{"formula": "Ag5InSn", "sg": "#15", "xc": "DFT-r2SCAN", "magnetic moment per formula unit [μB]": 0.00}